Compound	Space group	Functional	Result	experiment
palladium	-	DFT (PBEsol)	GH 52.89 GPa; Young's modulus (Voigt–Reuss–Hill average) 146.2 GPa; second-order elastic constant C11 246.6 GPa; second-order elastic constant C12 187.2 GPa; second-order elastic constant C44 77.78 GPa; Poisson's ratio (Hill) 0.382	shear modulus 44.1 GPa (polycrystal, 293 K), Young's modulus 123 GPa (fcc), C11 227.1 GPa (cubic, single crystal), C12 176 GPa (cubic, single crystal, 298 K, adiabatic), C44 71.1 GPa (single crystal), Poisson's ratio 0.39 (fcc, 298 K, annealed)
TiMo₂Pt	P4₂/mmc	PET-MAD-S 1.6 (machine-learned potential)	GH 73.28 GPa; Young's modulus (Voigt–Reuss–Hill average) 196.5 GPa; second-order elastic constant C11 349.2 GPa; second-order elastic constant C12 134.2 GPa; second-order elastic constant C13 146.7 GPa; second-order elastic constant C33 301.2 GPa	-